First-principles data

Formula, Space group, Case, Method, Remark, Result, measured
NiSi₂ contact to Si (111), -, -, r2SCAN with HSE06 band edges, -, n-type SBH 0.608 eV; p-type SBH 0.511 eV, "NiSi2 on Si: Schottky barrier for electrons 0.65 eV (film, (111) face, type A epitaxial interface (0° rotation)), Schottky barrier for holes 0.45 eV (single crystal, (100) face, p-type, (100) silicide, 7-fold coordinated interface)"
tetragonal Bi₂PrO₄Br, No. 123, -, DFT-r2SCAN, -, in-plane (ab) electron effective mass 0.23 m0; electron effective mass along c 0.58 m0, -
tetragonal Ga₇CuLa₂, No. 99, -, DFT-r2SCAN, -, formation energy per atom -0.59 eV/atom, -
monoclinic IrYCa₂O₆, No. 14, -, DFT-r2SCAN, -, Ir–O nearest-neighbor distance 1.96 Å; Y–O nearest-neighbor distance 2.21 Å; Ca–O nearest-neighbor distance 2.35 Å, -
orthorhombic Sn₈Mg₃Ba₃, No. 71, -, DFT-r2SCAN, -, interband contribution to ε2 at 3 eV 15; interband contribution to ε2 at 5 eV 5.4, -
orthorhombic ZrCuKSe₃, No. 63, "fluorine-on-selenium substitution (F_Se), 8f site at (0, 0.38, 0.55)", DFT-HSE06, further charges may be stable, trap level Et − Ev (+/0) 1.01 eV; trap depth Ec − Et (+/0) 0.00 eV, -
Li2IrCl6, Pnnm, -, DFT-r2SCAN, -, magnetic moment at the Ir site 0.53 μ_B, -
Re(0001) on PtSi(210) (MnP structure), -, -, r2SCAN+rVV10, -, ideal work of separation 3.55 J m⁻²; work of adhesion (lesser of the work of separation and twice the metal surface energy) 3.55 J m⁻²; contact angle θ 84 °; equilibrium interface separation deq 1.87 Å, -
"NiSi₂ contact to Si (110), with segregated Zr", -, -, DFT-r2SCAN, -, interface energy 0.59 J m⁻², -
monoclinic NiSrN₃, No. 12, -, DFT-r2SCAN, -, modulus of elasticity in shear 14.4 GPa; modulus of elasticity in tension 39.1 GPa; Poisson ratio 0.35; D_calc 3.69 g cm⁻³; bulk modulus B 42.3 GPa; universal anisotropy 3.1, -
orthorhombic GaNiTlO₄, No. 74, -, DFT-HSE06, -, calculated band gap Eg 1.86 eV, -
monoclinic HgLiBr₃, No. 12, "(001) biaxial strain, ε = +0.5%", r2SCAN+D3(BJ), -, length of lattice vector a 13.47 Å; unit cell dimension b 3.985 Å; c-axis lattice parameter 10.85 Å; D_calc 5.106 g cm⁻³; average nearest-neighbor distance 2.600 Å; shortest Li–neighbor distance in the first coordination shell 2.595 Å, -